Calculated properties

* Ba<sub>2</sub>P<sub>2</sub>TeO<sub>9</sub> in P-1: r2SCAN meta-GGA average electron effective mass 1.80 m_0
* ordered GaSe<sub>0.5</sub>S<sub>0.5</sub> in P6<sub>3</sub>mc: optPBE-vdW average electron effective mass 0.17 m_0
* V<sub>2</sub>ScLuO<sub>8</sub> in I-4m2: HISS average electron effective mass 1.06 m_0
* CsKHgSe2 in I-4m2: r2SCAN meta-GGA average electron effective mass 0.15 m_0
* C<sub>4</sub>H<sub>8</sub>CrO<sub>5</sub> in C2/c: r²SCAN+U+rVV10 average electron effective mass 6.00 m_0
* PuNpLa<sub>2</sub>N<sub>6</sub> in P2<sub>1</sub>/c: r2SCAN meta-GGA average electron effective mass 6.50 m_0
* RbHoP4O12 in P21/c: r2SCAN meta-GGA average electron effective mass 0.54 m_0
* RbGe<sub>2</sub>Br<sub>5</sub> in Cmcm: r²SCAN+rVV10 average electron effective mass 0.23 m_0